Calculated properties

At the r²SCAN level, Zr6AuBi (space group Pm-3) shows a DOS at E_F of 0.62 per eV per atom.